Calculated properties

compound, theory, remark, result
film of YNi2(111) on Tc(0001), r2SCAN+rVV10, -, W_sep 3.42 J m⁻²; closest atomic contact across the interface 2.43 angstrom; Φ(YNi2) − Φ(Tc) -1.01 eV
AgMg(110) deposited on wurtzite-type AlN(10−10), r2SCAN+rVV10, this method failed its lab check, W_sep 1.77 J m⁻²; work of adhesion Wad (at most 2γ_metal) 1.77 J m⁻²; equilibrium contact angle 51 °
film of HfB2(10-11) on WC(10-10), r2SCAN+rVV10, -, W_sep 4.42 J m⁻²; closest atomic contact across the interface 1.61 angstrom; Φ(HfB2) − Φ(WC) -1.06 eV
film of FeAl3Si2(001) on Sr2ZnN2(001), r2SCAN+rVV10, this method failed a lab check: work of separation, W_sep 2.02 J m⁻²
film of Hf5Si3(0001) on AgBr(111), r2SCAN+rVV10, this method failed a lab check: work of separation, W_sep 2.60 J m⁻²
film of Pt(100) on ThP(100), r2SCAN+rVV10, -, W_sep 4.01 J m⁻²; closest atomic contact across the interface 2.33 angstrom; Φ(Pt) − Φ(ThP) 2.91 eV
film of NbPd3(001) on AgCuS(010), r2SCAN+rVV10, this method failed a lab check: work of separation, W_sep 3.07 J m⁻²
film of BaGeF6(10-10) on PbTe(100), r2SCAN+rVV10, -, W_sep 0.219 J m⁻²; closest atomic contact across the interface 2.95 angstrom; interface dipole -0.00696 eV